According to DFT-r2SCAN, Al11Mn4 [P-1, no. 2] has an elastic tensor component C24 of -5.7 GPa, an elastic tensor component C25 of 5.4 GPa, an elastic tensor component C26 of -8.9 GPa, an elastic tensor component C34 of 4.7 GPa, an elastic tensor component C35 of -0.3 GPa and an elastic tensor component C36 of 0.6 GPa.
At the DFT-r2SCAN level, Pt2GdSi [Pnma, no. 62] shows an average QTAIM atomic volume of Gd of 15.8 Å³, an average QTAIM atomic volume of Pt of 21.6 Å³ and an average QTAIM atomic volume of Si of 11.9 Å³.
According to isotropic Eliashberg theory in r²SCAN, Nb4CoNi [P4/mcc] (spin-orbit: if heavy) has a Tc (iso. Eliashberg, r2SCAN, incl. any SOC correction) of 3.5 K.
According to DFT-r2SCAN, Ti3Hf4 [P6_3/m, no. 176] has a formation energy from the elements of 0.04 eV atom⁻¹.
At the r²SCAN+U level, MnNiY2O6 [C2/m, no. 12] shows an effective density of states at the valence band edge at 300 K of 2.2e+19 cm^-3, a splitting between the top valence band and the next same-spin band of 0.40 eV and an absolute VBM↑–VBM↓ separation of 0.69 eV.
At the DFT-r2SCAN level, AgMo6Se4S4 [P1] shows a formation energy from the elements of -0.65 eV atom⁻¹.
At the r²SCAN+rVV10 level, C13H11NOS [P21] shows an electron effective mass me* along the b direction of 2.2 m_e, an electron effective mass along [100] of 3.9 m_e and an effective mass of electrons along the ab-plane normal of 28 m_e.
At the r²SCAN+U shifted to the HSE06 gap level, LiCrPO4 [P21/m] shows a refractive index at 589 nm nearly parallel to a* of 1.71, a refractive index n along [010] at λ = 589 nm of 1.74 and a principal index of refraction at λ = 589 nm with vibration direction 6° from c of 1.74.
At the r²SCAN with HSE06 band edges level, the V_S defect in Cu3AsS4 [Pmn2_1, no. 31] (4b site (0.25, 0.66, 0.37), under growth conditions most favorable to the defect) (remark: further charges may be stable) shows a midgap formation energy of 0.98 eV.
At the WC level, ordered Ta0.5Nb0.5WCo4 [P3m1, no. 156] (remark: doubtful: it includes the strain energy of another functional's geometry) shows a formation energy from the elements of -0.10 eV atom⁻¹.
At the DFT-r2SCAN level, Au3Mg [Cmcm, no. 63] shows an elastic tensor component C44 of 26.6 GPa, an elastic tensor component C55 of 28.2 GPa and an elastic tensor component C66 of 39.4 GPa.
At the DFT-r2SCAN level, ordered Cs1.5Rb0.5CuP [Pm, no. 6] (remark: without LO-TO splitting) shows a highest optical phonon frequency at Γ of 340 cm^-1.
According to DFT-r2SCAN, ZrMgTeO6 [P-31c, no. 163] has a mean on-site interatomic force constant (IFC) for Mg of 85 N/m, a mean on-site interatomic force constant (IFC) for Zr of 357 N/m, a mean on-site interatomic force constant (IFC) for Te of 756 N/m and a mean on-site interatomic force constant (IFC) for O of 228 N/m.
At the DFT-r2SCAN level, NaP4N7 [C2/c, no. 15] shows a one-dimensional rms displacement of Na atoms at 298 K of 0.113 Å, a one-dimensional rms displacement of P atoms at 298 K of 0.054 Å and a one-dimensional rms displacement of N atoms at 298 K of 0.071 Å.
According to DFT-HSE06, Cr2KRb3Cl9 [P-3m1, no. 164] has a theoretical Eg^dir of 0.55 eV.
According to DFT-PBEsol, Ga2Se2Te [I4_1md, no. 109] (+1% axial strain in the [001] direction) has an elastic strain energy of 0.320 meV atom⁻¹ and a σ_uniaxial (tensile > 0) of 0.361 GPa.